DFT results

Nb4GeC2As [P-6m2] was studied in r²SCAN, where its imaginary part of the interband dielectric function at 3 eV equals 15 and its imaginary part of the interband dielectric function at 5 eV equals 11.
Within r²SCAN, PtCo2Sc3 [P4/mmm] is found to have an imaginary part of the interband dielectric function at 3 eV of 15 and an imaginary part of the interband dielectric function at 5 eV of 10.
Within r²SCAN, TlSr3Li2 [P-3m1] is found to have an imaginary part of the interband dielectric function at 3 eV of 3.8 and an imaginary part of the interband dielectric function at 5 eV of 1.8.
Within r²SCAN, ordered W0.5Mo0.5 [P21/m] is found to have an imaginary part of the interband dielectric function at 0.5 eV of 21, an imaginary part of the interband dielectric function at 0.75 eV of 25, an imaginary part of the interband dielectric function at 1 eV of 21, an imaginary part of the interband dielectric function at 1.25 eV of 18, an imaginary part of the interband dielectric function at 1.5 eV of 20 and an imaginary part of the interband dielectric function at 2 eV of 29.